Calculated properties

When ZrAu2 (I4/mmm) is calculated with r2SCAN+rVV10, the total magnetic moment is 0.00 μB per formula unit.
When Na4EuSi2Se6 (C2) is calculated with r2SCAN+rVV10, the magnetic moment per formula unit is 7.00 μB.
When Mn6GaSn (P-6m2) is calculated with DFT (LDA) (remark: not the ground state), the magnetic moment per formula unit is 8.11 μB.
We ran DFT-r2SCAN on TiW4Cr (C2/m) and found that its magnetic moment is 0.00 μB/formula unit.
When AuAlI4Br2 (I4/mcm) is calculated with r2SCAN+rVV10, the total spin moment per formula unit is 0.00 μB.
We ran r2SCAN+U+rVV10 on TlPbMn2Cl8 (P-3) and found that its net moment is 9.0 μB/formula unit.
We ran rev-vdW-DF2+U on Ag2FeInO4 (C2/m) and found that its net moment per formula unit is 0.00 μB.
When Np2O2S (P-3m1) is calculated with DFT-r2SCAN, the total magnetic moment is 0.00 μB/formula unit.
When Ga3AlSn4O4(BO3)4 (P-1) is calculated with DFT-r2SCAN, the magnetic moment per formula unit is 0.00 μB.
When copper bismuthate (Bi2CuO4) (P4_2/mbc) is calculated with DFT-r2SCAN, the total moment μ_tot is 0.00 μB per formula unit.
When Ti3Nb4WC8 (R-3m) is calculated with DFT-r2SCAN, the total spin moment per formula unit is 0.00 μB.
When Co2PdAu5Ni6 (C2) is calculated with DFT-PBEsol (remark: another spin order may be lower), the total moment μ_tot is 6.64 μB per formula unit.